Simulation summary

V2Cr13 intermetallic in P-1 by DFT-r2SCAN => states at the Fermi level 0.51 per eV per atom
In7Sn2 intermetallic in P-31m by DFT-r2SCAN => states at the Fermi level 0.50 per eV per atom
Mg2Zn3Ga8 intermetallic in C2/m by DFT-r2SCAN => states at the Fermi level 0.25 per eV per atom
La2Ag2Ga3 intermetallic in C2/m by DFT-r2SCAN => states at the Fermi level 0.57 per eV per atom